[r²SCAN] As6Au5Bi3ReSb3 [P-3]: volume of the conventional unit cell = 832.3 Å³, number of formula units Z = 2, volume per atom = 23.12 Å³